Calculated properties

Zr3ON (R-3) / r²SCAN / unit cell volume (hexagonal axes) 432.6 Å³ / number of formula units Z 6